tetragonal intermetallic Cu₅ZnGa₂ (#139) was studied in DFT-r2SCAN, where its elastic constant C11 equals 186 GPa, its elastic constant C12 equals 93.5 GPa, its elastic constant C13 equals 138 GPa, its elastic constant C33 equals 144 GPa, its elastic constant C44 equals 87.5 GPa and its elastic constant C66 equals 57.9 GPa.
monoclinic CrPSe₂S₂ (#12) was studied in r2SCAN+rVV10, where its shear modulus μ equals 15.9 GPa, its modulus of elasticity in tension equals 40.7 GPa, its Poisson ratio (ν) equals 0.28, its density equals 3.86 g/cm3, its B equals 22.8 GPa and its universal anisotropy index A^U equals 12.
Within DFT-r2SCAN, stannite Cu₂CdSnS₄ is found to have a shear modulus μ of 26 GPa and a modulus of elasticity in tension of 69 GPa.
BaP3 (C2/m) was studied in DFT-r2SCAN, where its average Bader volume of Ba equals 26.9 Å3 and its average Bader volume of P equals 24.1 Å3.
Within DFT-r2SCAN, orthorhombic Y₃O₂F₅ (#62) is found to have a specific heat c_v at 298 K of 0.531 J g⁻¹ K⁻¹.
Within DFT-r2SCAN, Cs2AgBiCl6 double perovskite (Fm-3m) is found to have an electron density-of-states effective mass of 1.00 m₀, a DOS effective mass m_d* for holes of 1.19 m₀, a r²SCAN mean hole effective mass m_h* of 0.46 m₀, a smallest vertical gap to the next band up among states near the conduction band edge of 1.70 eV, an effective electron mass m_n* in the direction of lowest mass of 0.40 m₀ and a maximum directional electron effective mass of 0.40 m₀.
Within DFT-r2SCAN, a carbon–silicon defect pair (CAs–SiB) in zincblende BAs is found to have a minimum computed energy of the pair at 3.97 Å relative to the pair at its shortest separation (total charge 0) of 1.20 eV.
Within DFT-HSE06, tetragonal Mg₄GeSe₅ (#87) (remark: doubtful: the cell's symmetry or starting geometry may have kept it from a lower structure) is found to have a calculated band-gap energy of 1.59 eV.
orthorhombic Sc₅AsSe₄ (#71) was studied in DFT-r2SCAN, where its EFG tensor eigenvalue V_zz for As equals 1.96 ×10²¹ V/m², its (V_xx − V_yy)/V_zz at the As site equals 0.24, its absolute value of the nuclear quadrupole coupling constant of arsenic equals 14.7 MHz and its highest As NQR frequency equals 7.43 MHz.
Within r2SCAN with HSE06 band edges, antisite magnesium on the silicon sublattice (MgSi) in akimotoite (MgSiO₃) (#148) (at the chemical potential limit most favorable to the defect) (remark: further charges may be stable) is found to have a defect formation energy with E_F halfway between the VBM and CBM of 0.22 eV.
Within DFT-r2SCAN, hexagonal Gd₂Co₇B₃ (gadolinium cobalt boride) (#191) is found to have an average volume per atom of 11.6 Å³ per atom.
Within DFT-r2SCAN, YRu4Sb12 (Im-3) is found to have an imaginary dielectric function ε_2 (interband only) at 0.5 eV of 10, an imaginary dielectric function ε_2 (interband only) at 0.75 eV of 3.7, an imaginary dielectric function ε_2 (interband only) at 1 eV of 15, an imaginary dielectric function ε_2 (interband only) at 1.25 eV of 20, an imaginary dielectric function ε_2 (interband only) at 1.5 eV of 17 and an imaginary dielectric function ε_2 (interband only) at 2 eV of 18.